Computed values

[r2SCAN] hexagonal zirconium tantalum gallium carbide ZrTaGaC (P-6m2, no. 187): ωp = 3.36 eV, vF,rms = 4.33 ×10⁵ m/s, ρ·λ = 20.7 ×10⁻¹⁶ Ω m², minimum plasma energy ħω_p = 2.77 eV, maximum plasma frequency = 3.62 eV, resistivity–mean free path product along the best axis = 18.9 ×10⁻¹⁶ Ω m²
[r2SCAN] monoclinic palladium gold oxide PdAuO2 (C2/m, no. 12): ωp = 0.49 eV, vF,rms = 1.37 ×10⁵ m/s, ρ·λ = 307 ×10⁻¹⁶ Ω m², minimum plasma energy ħω_p = 0.42 eV, maximum plasma frequency = 0.57 eV, resistivity–mean free path product along the best axis = 235 ×10⁻¹⁶ Ω m²
[r2SCAN] SrNiGe (P213): ωp = 2.45 eV, vF,rms = 4.86 ×10⁵ m/s, ρ·λ = 40.2 ×10⁻¹⁶ Ω m²
[r2SCAN] orthorhombic magnesium copper germanide Mg3Cu4Ge4 (Immm, no. 71): ωp = 5.01 eV, vF,rms = 7.36 ×10⁵ m/s, ρ·λ = 15.1 ×10⁻¹⁶ Ω m², minimum plasma energy ħω_p = 4.06 eV, maximum plasma frequency = 6.18 eV, resistivity–mean free path product along the best axis = 10.7 ×10⁻¹⁶ Ω m²
[r2SCAN] cubic ScZrFeCo intermetallic (F-43m, no. 216): ωp = 3.48 eV, vF,rms = 4.69 ×10⁵ m/s, ρ·λ = 19.9 ×10⁻¹⁶ Ω m²
[r2SCAN] monoclinic Sc8Cu2Al intermetallic (C2/m, no. 12): ωp = 1.53 eV, vF,rms = 1.57 ×10⁵ m/s, ρ·λ = 36.4 ×10⁻¹⁶ Ω m², minimum plasma energy ħω_p = 1.12 eV, maximum plasma frequency = 2.06 eV, resistivity–mean free path product along the best axis = 23.1 ×10⁻¹⁶ Ω m²
[r2SCAN] NiMnTe6 (R-3): ωp = 2.84 eV, vF,rms = 3.75 ×10⁵ m/s, ρ·λ = 24.9 ×10⁻¹⁶ Ω m², minimum plasma energy ħω_p = 2.67 eV, maximum plasma frequency = 3.15 eV, resistivity–mean free path product along the best axis = 21.2 ×10⁻¹⁶ Ω m²
[r2SCAN] tetragonal lanthanum chromium ruthenium phosphide LaCrRuP2 (I-4m2, no. 119): ωp = 2.83 eV, vF,rms = 4.00 ×10⁵ m/s, ρ·λ = 27.1 ×10⁻¹⁶ Ω m², minimum plasma energy ħω_p = 2.03 eV, maximum plasma frequency = 3.16 eV, resistivity–mean free path product along the best axis = 21.8 ×10⁻¹⁶ Ω m²
[r2SCAN] monoclinic YZnAl intermetallic (C2/m, no. 12): ωp = 3.55 eV, vF,rms = 4.72 ×10⁵ m/s, ρ·λ = 19.6 ×10⁻¹⁶ Ω m², minimum plasma energy ħω_p = 3.33 eV, maximum plasma frequency = 3.92 eV, resistivity–mean free path product along the best axis = 16.9 ×10⁻¹⁶ Ω m²
[r2SCAN] tetragonal Fe2Pd5Cu intermetallic (I4/mmm, no. 139): ωp = 3.07 eV, vF,rms = 3.83 ×10⁵ m/s, ρ·λ = 23.8 ×10⁻¹⁶ Ω m², minimum plasma energy ħω_p = 2.38 eV, maximum plasma frequency = 3.36 eV, resistivity–mean free path product along the best axis = 19.8 ×10⁻¹⁶ Ω m²
[r2SCAN] EuAgP (P63/mmc): ωp = 1.21 eV, vF,rms = 3.44 ×10⁵ m/s, ρ·λ = 127 ×10⁻¹⁶ Ω m², minimum plasma energy ħω_p = 0.57 eV, maximum plasma frequency = 1.42 eV, resistivity–mean free path product along the best axis = 95.3 ×10⁻¹⁶ Ω m²
[r2SCAN] orthorhombic Ba2Au3Sn intermetallic (Pmm2, no. 25): ωp = 3.43 eV, vF,rms = 6.05 ×10⁵ m/s, ρ·λ = 26.6 ×10⁻¹⁶ Ω m², minimum plasma energy ħω_p = 2.80 eV, maximum plasma frequency = 3.80 eV, resistivity–mean free path product along the best axis = 22.9 ×10⁻¹⁶ Ω m²
[r2SCAN] tetragonal Sc4HfPt5 intermetallic (P4/mmm, no. 123): ωp = 6.27 eV, vF,rms = 6.43 ×10⁵ m/s, ρ·λ = 8.63 ×10⁻¹⁶ Ω m², minimum plasma energy ħω_p = 5.47 eV, maximum plasma frequency = 6.63 eV, resistivity–mean free path product along the best axis = 7.78 ×10⁻¹⁶ Ω m²
[r2SCAN] tetragonal Ca2IrCu3Ga4 intermetallic (P-4m2, no. 115): ωp = 4.95 eV, vF,rms = 6.76 ×10⁵ m/s, ρ·λ = 14.4 ×10⁻¹⁶ Ω m², minimum plasma energy ħω_p = 2.57 eV, maximum plasma frequency = 5.78 eV, resistivity–mean free path product along the best axis = 10.6 ×10⁻¹⁶ Ω m²
[r2SCAN] tetragonal Ti3Mn2 intermetallic (P4/mmm, no. 123): ωp = 4.19 eV, vF,rms = 3.14 ×10⁵ m/s, ρ·λ = 9.20 ×10⁻¹⁶ Ω m², minimum plasma energy ħω_p = 2.32 eV, maximum plasma frequency = 4.86 eV, resistivity–mean free path product along the best axis = 6.80 ×10⁻¹⁶ Ω m²
[r2SCAN] monoclinic actinium silver oxide Ac4AgO7 (C2/m, no. 12): ωp = 1.86 eV, vF,rms = 6.65 ×10⁵ m/s, ρ·λ = 93.7 ×10⁻¹⁶ Ω m², minimum plasma energy ħω_p = 0.04 eV, maximum plasma frequency = 3.21 eV, resistivity–mean free path product along the best axis = 31.5 ×10⁻¹⁶ Ω m²
[r2SCAN] Mg2ZrPd9 (P4/mmm): ωp = 4.34 eV, vF,rms = 3.67 ×10⁵ m/s, ρ·λ = 11.8 ×10⁻¹⁶ Ω m², minimum plasma energy ħω_p = 3.39 eV, maximum plasma frequency = 4.74 eV, resistivity–mean free path product along the best axis = 10.5 ×10⁻¹⁶ Ω m²
[r2SCAN] monoclinic sodium cadmium germanide Na6CdGe2 (C2/m, no. 12): ωp = 0.44 eV, vF,rms = 2.96 ×10⁵ m/s, ρ·λ = 911 ×10⁻¹⁶ Ω m², minimum plasma energy ħω_p = 0.39 eV, maximum plasma frequency = 0.50 eV, resistivity–mean free path product along the best axis = 613 ×10⁻¹⁶ Ω m²
[r2SCAN] orthorhombic Sc3Ga5 intermetallic (Cmcm, no. 63): ωp = 3.53 eV, vF,rms = 4.44 ×10⁵ m/s, ρ·λ = 18.9 ×10⁻¹⁶ Ω m², minimum plasma energy ħω_p = 2.97 eV, maximum plasma frequency = 3.83 eV, resistivity–mean free path product along the best axis = 16.8 ×10⁻¹⁶ Ω m²
[r2SCAN] tetragonal YFePd6 intermetallic (P4/mmm, no. 123): ωp = 3.77 eV, vF,rms = 3.91 ×10⁵ m/s, ρ·λ = 16.4 ×10⁻¹⁶ Ω m², minimum plasma energy ħω_p = 3.54 eV, maximum plasma frequency = 3.88 eV, resistivity–mean free path product along the best axis = 15.6 ×10⁻¹⁶ Ω m²
[r2SCAN] cubic Hf6PtBi intermetallic (Pm-3, no. 200): ωp = 2.31 eV, vF,rms = 2.57 ×10⁵ m/s, ρ·λ = 26.9 ×10⁻¹⁶ Ω m²
[r2SCAN] orthorhombic W4Rh5Cu intermetallic (Pmmm, no. 47): ωp = 5.61 eV, vF,rms = 5.37 ×10⁵ m/s, ρ·λ = 9.00 ×10⁻¹⁶ Ω m², minimum plasma energy ħω_p = 4.16 eV, maximum plasma frequency = 6.61 eV, resistivity–mean free path product along the best axis = 6.60 ×10⁻¹⁶ Ω m²
[r2SCAN] tetragonal yttrium rhodium copper silicide Y2Rh3CuSi4 (P-4m2, no. 115): ωp = 4.45 eV, vF,rms = 4.96 ×10⁵ m/s, ρ·λ = 13.3 ×10⁻¹⁶ Ω m², minimum plasma energy ħω_p = 3.07 eV, maximum plasma frequency = 5.00 eV, resistivity–mean free path product along the best axis = 10.5 ×10⁻¹⁶ Ω m²
[r2SCAN] orthorhombic V6Mn5Fe intermetallic (Immm, no. 71): ωp = 4.10 eV, vF,rms = 3.59 ×10⁵ m/s, ρ·λ = 12.0 ×10⁻¹⁶ Ω m², minimum plasma energy ħω_p = 4.02 eV, maximum plasma frequency = 4.19 eV, resistivity–mean free path product along the best axis = 11.3 ×10⁻¹⁶ Ω m²
[r2SCAN] rhombohedral copper zinc selenide CuZnSe2 (R3m, no. 160): ωp = 3.64 eV, vF,rms = 4.88 ×10⁵ m/s, ρ·λ = 18.7 ×10⁻¹⁶ Ω m², minimum plasma energy ħω_p = 3.20 eV, maximum plasma frequency = 3.85 eV, resistivity–mean free path product along the best axis = 16.6 ×10⁻¹⁶ Ω m²
[r2SCAN] orthorhombic Sc2NiPt intermetallic (Amm2, no. 38): ωp = 4.57 eV, vF,rms = 4.36 ×10⁵ m/s, ρ·λ = 10.8 ×10⁻¹⁶ Ω m², minimum plasma energy ħω_p = 3.30 eV, maximum plasma frequency = 5.44 eV, resistivity–mean free path product along the best axis = 8.29 ×10⁻¹⁶ Ω m²
[r2SCAN] monoclinic Li6Ag5Zn intermetallic (C2/m, no. 12): ωp = 6.84 eV, vF,rms = 9.89 ×10⁵ m/s, ρ·λ = 10.9 ×10⁻¹⁶ Ω m², minimum plasma energy ħω_p = 6.47 eV, maximum plasma frequency = 7.35 eV, resistivity–mean free path product along the best axis = 9.60 ×10⁻¹⁶ Ω m²
[r2SCAN] tetragonal Y2PdGa10 intermetallic (I4/mmm, no. 139): ωp = 3.80 eV, vF,rms = 6.62 ×10⁵ m/s, ρ·λ = 25.6 ×10⁻¹⁶ Ω m², minimum plasma energy ħω_p = 2.02 eV, maximum plasma frequency = 4.43 eV, resistivity–mean free path product along the best axis = 19.6 ×10⁻¹⁶ Ω m²
[r2SCAN] Zr3PdPtAuZn3 (P-6): ωp = 3.25 eV, vF,rms = 3.18 ×10⁵ m/s, ρ·λ = 17.2 ×10⁻¹⁶ Ω m², minimum plasma energy ħω_p = 2.14 eV, maximum plasma frequency = 4.76 eV, resistivity–mean free path product along the best axis = 9.05 ×10⁻¹⁶ Ω m²
[r2SCAN] orthorhombic magnesium platinum germanide MgPt2Ge (Cmcm, no. 63): ωp = 5.01 eV, vF,rms = 8.35 ×10⁵ m/s, ρ·λ = 16.9 ×10⁻¹⁶ Ω m², minimum plasma energy ħω_p = 3.75 eV, maximum plasma frequency = 5.87 eV, resistivity–mean free path product along the best axis = 12.0 ×10⁻¹⁶ Ω m²
[r2SCAN] DyIrSi (Pnma): ωp = 2.80 eV, vF,rms = 4.01 ×10⁵ m/s, ρ·λ = 26.5 ×10⁻¹⁶ Ω m², minimum plasma energy ħω_p = 2.34 eV, maximum plasma frequency = 3.20 eV, resistivity–mean free path product along the best axis = 19.9 ×10⁻¹⁶ Ω m²
[r2SCAN] Ta2Ru3Ga (Cmmm): ωp = 3.58 eV, vF,rms = 3.65 ×10⁵ m/s, ρ·λ = 15.4 ×10⁻¹⁶ Ω m², minimum plasma energy ħω_p = 1.61 eV, maximum plasma frequency = 4.91 eV, resistivity–mean free path product along the best axis = 8.19 ×10⁻¹⁶ Ω m²